Computed values

Within r²SCAN, Cs3SrTlPb3 (C2/m) is found to have a crystal density of 5.66 g/cm^3, an energy above the convex hull of competing phases of 25 meV per atom and a cohesive energy of 2.21 eV per atom.
Within GGA-PBE, ZrVC (P4/nmm) is found to have a magnetic moment of 0.00 μB/atom.